With PET-OMAD-S (machine-learned potential), we obtain for rhombohedral ordered Mg0.5Zn0.5O (R-3m, no. 166) (-0.8% uniaxial strain along [1-100]) a lowest zone-centre optic mode frequency (negative when imaginary) of 169.4 1/cm.
With DFT (PBEsol), we obtain for tetragonal ordered Ga0.5Al0.5P (P-4m2, no. 115) a lowest zone-centre optic mode frequency (negative when imaginary) of 116.5 1/cm, a directionally averaged lattice thermal conductivity κL at 300 K of 47.04 W/mK, a κL (⊥ c, 300 K) of 50.20 W/mK, a lattice contribution to the c-axis thermal conductivity at 300 K of 40.72 W/mK and an isotropic average of the lattice thermal conductivity tensor at 300 K in the absence of isotopic disorder of 48.13 W/mK.